DFT results

r2SCAN meta-GGA gives TiRhIr [P63/mmc] an avg. Bader vol. (Ti) of 8.6 Å³, an avg. Bader vol. (Rh) of 16.1 Å³ and an avg. Bader vol. (Ir) of 18.2 Å³. r2SCAN+U predicts that CuZnPdF6 [C2/c] has an avg. Bader vol. (Cu) of 8.8 Å³, an avg. Bader vol. (Zn) of 8.5 Å³, an avg. Bader vol. (Pd) of 15.0 Å³ and an avg. Bader vol. (F) of 12.9 Å³.